DFT results

When LaY₃NiTe₄ (space group R3m) is calculated with r²SCAN, the total spin moment per formula unit is 0.00 μB.
We ran r²SCAN on GaBO₃ (gallium borate) (space group C2/m) and found that its net magnetisation is 0.00 μB per formula unit.
When KRh₂P₂ (space group I4/mmm) is calculated with r²SCAN, the total spin moment is 0.00 μB/formula unit.
We ran r²SCAN on LiSr₃RuO₆ (space group R-3c) and found that its magnetic moment per formula unit is 0.00 μB.
We ran r²SCAN on CaYOs4 (space group F-43m) and found that its net magnetic moment is 1.54 μB/formula unit.
When Ni₇Cu₂ (space group C2/m) is calculated with WC (remark: another spin order may be lower), the net moment is 3.64 μB/formula unit.
We ran r²SCAN+rVV10 on CsPd₂Br₆Cl₃ (space group P-6m2) and found that its magnetic moment is 0.00 μB/formula unit.
When BeTi₁₆V₇O₄₀ (space group P1) is calculated with r²SCAN+U, the magnetic moment is 3.00 μB per formula unit.
We ran r²SCAN on Na₄Ge₂Te₅ (space group P-1) and found that its magnetic moment is 0.00 μB/formula unit.
We ran r²SCAN+rVV10 on NbSeSCl₂ (space group P-1) and found that its total magnetic moment is 0.00 μB per formula unit.
When Y₃O₄ (space group P2₁/c) is calculated with r²SCAN, the total magnetic moment is 0.00 μB per formula unit.
We ran r²SCAN on La₁₂Ni₆Zn (space group Im-3) and found that its magnetic moment is 0.00 μB/formula unit.
We ran r²SCAN on SrGeTeO₆ (space group P312) and found that its total magnetic moment per formula unit is 0.00 μ_B.
When La3Mg4Ag2 (space group P-62m) is calculated with GGA-PBE, the total magnetic moment is 0.00 μB/formula unit.
We ran GGA-PBEsol on CdB₁₄As₄P₁₂ (space group P-42m) and found that its magnetic moment is 0.00 μB/formula unit.
We ran r²SCAN on LiF (space group Fm-3m) and found that its magnetic moment per formula unit is 0.00 μB.
We ran r²SCAN on PtNi6Zn2 (space group C2/m) (remark: another spin order may be lower) and found that its net moment is 3.34 μB/formula unit.
We ran HSE on Hg₃BeSe₄ (space group I-42m) and found that its magnetic moment is 0.00 μB per formula unit.
When MnAl₂B₆ (space group R-3m) is calculated with r²SCAN (remark: other calculations of this phase find no net moment), the total magnetic moment per formula unit is 3.10 μ_B.
We ran r²SCAN+rVV10 on Ca₃YTe₄ (space group Cmmm) and found that its magnetic moment is 0.00 μB/formula unit.
When Cu3Au-type Ni₃In is calculated with HSE, the magnetic moment per formula unit is 1.39 μB.
When Ni12CuGa3 (space group P4/mmm) is calculated with r²SCAN, the net magnetic moment is 4.94 μB per formula unit.
We ran r²SCAN+rVV10 on Mn₆GaBi (space group P-6m2) (remark: another spin order may be lower) and found that its total spin moment is 18.17 μB per formula unit.
When VB₂O₄ (space group Cc) is calculated with r²SCAN+U, the total magnetic moment per formula unit is 0.00 μ_B.